Computed values

Mg2CdTeSe2 [Cc]
functional: PBEsol+D3
remark: doubtful: it includes the strain energy of another functional's geometry
E_mix (ref. Mg2CdTe3 and Mg2CdSe3, both Cc): 13.15 meV atom⁻¹